{"formula": "BaYCuTe3", "sg": "Cmcm, no. 63", "xc": "r2SCAN+rVV10", "formation energy relative to the convex hull [meV atom⁻¹]": 0.0, "E_coh [eV/atom]": 4.52, "mass per unit volume [g/cm3]": 6.03, "formation energy with SOC [eV/atom]": -1.473}
{"formula": "RbLiMgPo2", "sg": "I-4m2, no. 119", "xc": "r2SCAN+rVV10", "formation energy relative to the convex hull [meV atom⁻¹]": 0.0, "E_coh [eV/atom]": 2.86, "mass per unit volume [g/cm3]": 5.29, "formation energy with SOC [eV/atom]": -0.936}
{"formula": "HgZn(SeCN)4", "sg": "I-4", "xc": "r2SCAN meta-GGA", "formation energy relative to the convex hull [meV atom⁻¹]": 345, "E_coh [eV/atom]": 4.22, "mass per unit volume [g/cm3]": 3.65, "formation energy with SOC [eV/atom]": 0.181}
{"formula": "RbInW2O8", "sg": "P-3m1, no. 164", "xc": "r2SCAN meta-GGA", "formation energy relative to the convex hull [meV atom⁻¹]": 18, "E_coh [eV/atom]": 5.73, "mass per unit volume [g/cm3]": 5.10, "formation energy with SOC [eV/atom]": -2.239}
{"formula": "AgPu4O12", "sg": "P-1, no. 2", "xc": "r2SCAN+U", "formation energy relative to the convex hull [meV atom⁻¹]": 125, "mass per unit volume [g/cm3]": 7.62}
{"formula": "ordered BaSe0.25S0.75", "sg": "Cmmm, no. 65", "xc": "r2SCAN+rVV10", "formation energy relative to the convex hull [meV atom⁻¹]": 5, "E_coh [eV/atom]": 5.03, "mass per unit volume [g/cm3]": 4.49}
{"formula": "NbPtGa", "sg": "F-43m", "xc": "r2SCAN meta-GGA", "formation energy relative to the convex hull [meV atom⁻¹]": 0.0, "E_coh [eV/atom]": 5.71, "mass per unit volume [g/cm3]": 10.85, "formation energy with SOC [eV/atom]": -0.728}
{"formula": "ordered Hg0.2Cd0.8Se", "sg": "P3m1, no. 156", "xc": "r2SCAN+rVV10", "formation energy relative to the convex hull [meV atom⁻¹]": 7, "E_coh [eV/atom]": 2.58, "mass per unit volume [g/cm3]": 6.08, "formation energy with SOC [eV/atom]": -0.625}
{"formula": "La3AuSnSe7", "sg": "P63, no. 173", "xc": "r2SCAN+rVV10", "formation energy relative to the convex hull [meV atom⁻¹]": 0.0, "E_coh [eV/atom]": 4.87, "mass per unit volume [g/cm3]": 6.71, "formation energy with SOC [eV/atom]": -1.630}
{"formula": "PdTeICl", "sg": "P-1, no. 2", "xc": "r2SCAN+rVV10", "formation energy relative to the convex hull [meV atom⁻¹]": 15, "E_coh [eV/atom]": 2.90, "mass per unit volume [g/cm3]": 6.01, "formation energy with SOC [eV/atom]": -0.460}
{"formula": "TlGa4I5", "sg": "Immm", "xc": "r2SCAN+rVV10", "formation energy relative to the convex hull [meV atom⁻¹]": 122, "E_coh [eV/atom]": 2.52, "mass per unit volume [g/cm3]": 5.17, "formation energy with SOC [eV/atom]": -0.325}
{"formula": "K3La3PaS8", "sg": "R-3m, no. 166", "xc": "r2SCAN+rVV10", "formation energy relative to the convex hull [meV atom⁻¹]": 36, "E_coh [eV/atom]": 5.26, "mass per unit volume [g/cm3]": 3.74, "formation energy with SOC [eV/atom]": -2.131}